First-principles data

When LaNi2Ir3 (P6/mmm) is calculated with r2SCAN meta-GGA, the E above hull is 0.0 meV/atom, the E_coh per atom is 6.22 eV per atom, the total density of states (TDOS) at E_F is 0.78 per eV per atom, the unrenormalised electronic heat capacity coefficient is 11.04 mJ/(mol K²), the crystal density is 14.23 g/cm3 and the formation energy with SOC is -0.465 eV per atom.

We ran r²SCAN+rVV10 on MnHf3Se8 (R-3m) and found that its E above hull is 50 meV/atom, its E_coh per atom is 5.04 eV per atom, its total density of states (TDOS) at E_F is 0.16 per eV per atom, its unrenormalised electronic heat capacity coefficient is 4.4 mJ/(mol K²), its crystal density is 6.81 g/cm3 and its formation energy with SOC is -1.281 eV per atom.

When LaCeNiSe4 (P21/m) is calculated with r2SCAN meta-GGA, the E above hull is 71 meV/atom, the E_coh per atom is 4.91 eV per atom, the total density of states (TDOS) at E_F is 0.47 per eV per atom, the unrenormalised electronic heat capacity coefficient is 7.70 mJ/(mol K²) and the crystal density is 6.40 g/cm3.

We ran r2SCAN meta-GGA on Sc3PdPt2In3 (P-62m) and found that its E above hull is 0.0 meV/atom, its E_coh per atom is 4.84 eV per atom, its total density of states (TDOS) at E_F is 0.64 per eV per atom, its unrenormalised electronic heat capacity coefficient is 13.50 mJ/(mol K²), its crystal density is 9.34 g/cm3 and its formation energy with SOC is -0.981 eV per atom.

We ran r2SCAN meta-GGA on Y4CuZn2Al (R-3m) and found that its E above hull is 25 meV/atom, its E_coh per atom is 3.72 eV per atom, its total density of states (TDOS) at E_F is 0.71 per eV per atom, its unrenormalised electronic heat capacity coefficient is 13.44 mJ/(mol K²) and its crystal density is 5.34 g/cm3.

When CaFeCoP2 (I-4m2) is calculated with r2SCAN meta-GGA, the E above hull is 13 meV/atom, the E_coh per atom is 4.44 eV per atom, the total density of states (TDOS) at E_F is 0.41 per eV per atom, the unrenormalised electronic heat capacity coefficient is 4.80 mJ/(mol K²) and the crystal density is 4.86 g/cm3.

When Y4SnTe3 (I4/mmm) is calculated with r²SCAN+rVV10, the E above hull is 0.0 meV/atom, the E_coh per atom is 5.01 eV per atom, the total density of states (TDOS) at E_F is 0.39 per eV per atom, the unrenormalised electronic heat capacity coefficient is 7.28 mJ/(mol K²), the crystal density is 6.08 g/cm3 and the formation energy with SOC is -1.459 eV per atom.

When Ca12MgZn5 (Immm) is calculated with r2SCAN meta-GGA, the E above hull is 15 meV/atom, the E_coh per atom is 2.03 eV per atom, the total density of states (TDOS) at E_F is 0.98 per eV per atom, the unrenormalised electronic heat capacity coefficient is 41.6 mJ/(mol K²) and the crystal density is 2.39 g/cm3.

We ran r2SCAN meta-GGA on CaY2ScAs4 (P2/m) and found that its E above hull is 87 meV/atom, its E_coh per atom is 4.77 eV per atom, its total density of states (TDOS) at E_F is 0.35 per eV per atom, its unrenormalised electronic heat capacity coefficient is 6.48 mJ/(mol K²) and its crystal density is 4.87 g/cm3.

We ran r2SCAN meta-GGA on ScZr2Co2 (P4/mbm) and found that its E above hull is 128 meV/atom, its E_coh per atom is 5.12 eV per atom, its total density of states (TDOS) at E_F is 0.92 per eV per atom, its unrenormalised electronic heat capacity coefficient is 10.90 mJ/(mol K²) and its crystal density is 6.46 g/cm3.

We ran r2SCAN meta-GGA on CsMnHfS3 (Cmcm) and found that its E above hull is 42 meV/atom, its E_coh per atom is 4.72 eV per atom, its total density of states (TDOS) at E_F is 0.21 per eV per atom, its unrenormalised electronic heat capacity coefficient is 2.94 mJ/(mol K²), its crystal density is 5.19 g/cm3 and its formation energy with SOC is -1.530 eV per atom.

When Fe4AgAl5 (P4/mmm) is calculated with r2SCAN meta-GGA, the E above hull is 58 meV/atom, the E_coh per atom is 4.12 eV per atom, the total density of states (TDOS) at E_F is 0.41 per eV per atom, the unrenormalised electronic heat capacity coefficient is 9.7 mJ/(mol K²) and the crystal density is 5.95 g/cm3.